DFT results

At the HSE06 level, rhombohedral In2 N7 Sc2 Y3 (R3m, No. 160) (remark: doubtful: it includes the strain energy of another functional's geometry) shows a formation energy from the elements of -1.27 eV/atom.
According to r²SCAN, Y8CN3S3 (R-3m) has an interband ε<sub>2</sub> averaged over 800–2500 nm of 11.
According to r2SCAN+rVV10, monoclinic Ba5 Bi2 O2 (C2/m, No. 12) has a bulk elastic modulus of 30 GPa.
At the r²SCAN level, Mg6Sn2Ge (Immm) (at 600 K) shows a phonon thermal conductivity of 2.7 W m-1 K-1, a k<sub>L</sub> (no isotope scattering) of 2.7 W m-1 K-1, a lattice thermal conductivity at a grain size of 100 nm of 2.1 W m-1 K-1, a lattice thermal diffusivity α<sub>L</sub> of 1.6 mm²/s, a ρc_v of 1.68 MJ/(m³ K) and a heat-capacity-weighted relative anharmonic linewidth (% of phonon frequency) of 3.1.
At the r2SCAN+U level, tetragonal Ba2 F1 Fe1 O3 (P4/nmm, No. 129) shows a zz component of the Fe electric-field-gradient tensor in its principal axis system of 3.33 ×10²¹ V/m², a Fe quadrupolar asymmetry parameter η<sub>Q</sub> of 0.00, a zz component of the F electric-field-gradient tensor in its principal axis system of -0.51 ×10²¹ V/m² and a F quadrupolar asymmetry parameter η<sub>Q</sub> of 0.00.
At the OFR2 level, HgRu2P (Cmcm) shows a N(E) within ~0.2 eV of E<sub>F</sub> of 0.777 states/eV per atom.
At the HSE06 + spin-orbit coupling level, tetragonal Ga2 Te4 Zn1 (P-42m, No. 111) shows a Seebeck coefficient α at 600 K without doping of -413 μV/K and a Seebeck coefficient α at 900 K without doping of -289 μV/K.
At the PBEsol+DMFT level, the (001) face of monoclinic Co2 Cu5 (C2/m, No. 12) (film thickness 7.6 Å) shows a largest paramagnetic-state d-shell local moment at long times of 1.734 μ_B and a largest instantaneous d-shell magnetic moment of 1.880 μ_B.